Simulation summary

As1 O6 Pd2 (P42/mnm) by r²SCAN => mean atomic volume 10.4 Å³ per atom
C6H8N2O2 (P21/c) by r2SCAN+rVV10 => absolute value of eQV_zz/h at the nitrogen nucleus 1.75 MHz, highest-frequency N NQR line 1.48 MHz
La3YO6 (Ia-3), F on O's site, in the growth that favours it most by r2SCAN with HSE06 band edges (remark: further charges may be stable) => defect formation energy ΔHD,q (q = +1, EF = EV) -3.77 eV
potassium silver molybdenum oxide (K3AgMo2O8) (P-3m1) by r²SCAN => energy above the convex hull 14 meV/atom, cohesive energy of the solid 4.84 eV per atom, density 3.77 g cm⁻³
Na3Li3BeO4 (P63mc) by r²SCAN => E_form -1.84 eV per atom
Mo1 O8 Sb2 (P21) by HSE => theoretical VBM–CBM gap 2.88 eV
Co1 Mn1 O6 Se1 (C2/c), T = 300 K by r2SCAN+U => 50% quantile of the κL-weighted phonon frequency distribution for a 100 nm grain size 131 cm^-1, 90% quantile of the κL-weighted phonon frequency distribution for a 100 nm grain size 271 cm^-1
dysprosium osmium boride (DyOsB2) (Pnma) by r²SCAN => quadrupole asymmetry parameter for boron 0.91, absolute value of eQV_zz/h at the boron nucleus 0.341 MHz, highest-frequency B NQR line 0.193 MHz
BaSi2O5(100) [Pnma]/Na3Sb(0001) [P63/mmc] heterojunction by r2SCAN+rVV10 with HSE06 band edges => valence band offset (film relative to the substrate) -4.44 eV, conduction band offset (film relative to the substrate) 1.36 eV
Cu2 Ge1 Mg1 S1 Te3 (Cm) by HSE => theoretical VBM–CBM gap 1.04 eV
PbZrF6, (110) film, about 9 Å thick, with Cl for the outermost F by GGA-PBEsol => ⟨dNN⟩ 2.175 Å, geometric thickness (center to center of the outermost atoms) 9.737 Å, separation between a replacement atom and the closest atom in the rest of the thin film 2.531 Å
Ba1 Ga2 O3 S1 (Imm2) by r²SCAN => √⟨u²⟩ per Cartesian component for Ba at 0 K 0.040 Å, √⟨u²⟩ per Cartesian component for Ga at 0 K 0.040 Å, √⟨u²⟩ per Cartesian component for O at 0 K 0.063 Å, √⟨u²⟩ per Cartesian component for S at 0 K 0.051 Å
Dy2GeAt2 (R-3m) by r2SCAN+rVV10 => electron DOS effective mass 1.7 m₀, 300 K effective density of conduction-band states NC 5.5e+19 per cm³, energy separation to the next conduction band 2.49 eV, mh* 0.68 m₀, valence-band density-of-states effective mass 1.4 m₀, effective density of states for holes at T = 300 K 4.1e+19 per cm³
CuIn2AsSe2 (I-4m2) by r²SCAN => minimum optical phonon frequency ω_min at the Γ point (imaginary modes negative) 45.68 cm^-1, mean κ_lat (T = 300 K) 7.308 W m⁻¹ K⁻¹, lattice thermal conductivity perpendicular to the c axis at 300 K 7.996 W m⁻¹ K⁻¹, isotopically pure lattice thermal conductivity κ_pure at 300 K, averaged over x, y and z 7.341 W m⁻¹ K⁻¹
CaTe (P63/mmc), (11-24) surface by r²SCAN => E_surf 0.54 J/m2
yttrium platinum germanide (Y3PtGe2) (Pnma) by r²SCAN => average net Bader charge per Y atom 1.63 e, average net Bader charge per Pt atom -1.79 e, average net Bader charge per Ge atom -1.55 e
C20H20Br2CuN4O4 (P-1) by r2SCAN+rVV10 => Vzz(Cu) -5.52 ×10²¹ V/m², quadrupole asymmetry parameter for copper 0.22, absolute value of eQV_zz/h at the copper nucleus 29.3 MHz, highest-frequency Cu NQR line 14.8 MHz, Vzz(Br) 25.7 ×10²¹ V/m², quadrupole asymmetry parameter for bromine 0.31
O8 P2 Sr1 Zr1 (P-1), T = 600 K by r²SCAN => lattice thermal conductivity 1.2 W m⁻¹ K⁻¹, lattice thermal conductivity without isotope scattering 1.2 W m⁻¹ K⁻¹, κ_lat (grain size 100 nm) 1.2 W m⁻¹ K⁻¹, lattice thermal diffusivity (D_lat) 0.45 mm²/s, volumetric heat capacity at constant volume 2.75 MJ/(m³ K), heat-capacity-weighted anharmonic linewidth-to-frequency ratio in percent 6.6
cadmium uranium titanium oxide (CdUTiO6) (P-31c) by r2SCAN + SOC => spin-splitting energy ΔE (VB) 0.00 meV, valence-band spin-splitting strength αv 0.00 eV Å, spin splitting of the conduction band 0.00 meV, conduction-band spin-splitting coefficient α 0.00 eV Å
intermetallic ScAg8 (I4/mmm) by r²SCAN => wavelength of the reflectance dip 550 nm, reflectance at the local minimum of the reflection spectrum 48 %
Si1 Te2 (P21/c) by r2SCAN+rVV10 => Si 3p orbital occupancy per atom 2.5, Te 5s orbital occupancy per atom 1.8, normalized first moment of the occupied Te 5s projected density of states about the VBM -10.85 eV, Te 5p orbital occupancy per atom 4.2, normalized first moment of the occupied Te 5p projected density of states about the VBM -2.49 eV
hafnium nitride (Hf2N) (P-3m1) by r²SCAN => hafnium 5d density of states at the Fermi energy per eV per hafnium atom 0.89, nitrogen 2p density of states at the Fermi energy per eV per nitrogen atom 0.13
Al3 As1 Ga1 N3 (Cm) by AM05 (remark: doubtful: it includes the strain energy of another functional's geometry) => alloy formation enthalpy from the Cm parent compounds Ga4N3As and Al4N3As -34.26 meV/atom
m-HfO2, C(O)–Sn(Hf) pair by HSE => association energy (energy released on pairing) for (C(O)–Sn(Hf))^{••••} from C(O)^{••••} + Sn(Hf)^{×} 0.70 eV, association energy (energy released on pairing) for (C(O)–Sn(Hf))^{••} from C(O)^{••} + Sn(Hf)^{×} 1.32 eV, association energy (energy released on pairing) for (C(O)–Sn(Hf))′′ from C(O)′′ + Sn(Hf)^{×} 0.96 eV